DFT results

PdGaS₃ (Pnnm, orthorhombic) | r2SCAN+rVV10 | theoretical Eg: 1.2 eV
Mg₅RhCu (P4/mmm, tetragonal) | PBEsol | theoretical Eg: 0.0 eV
MgAg2GeS4 (I-4) | HSE06 | theoretical Eg: 2.5 eV
TaSiP (P4/nmm) | r2SCAN | theoretical Eg: 0.0 eV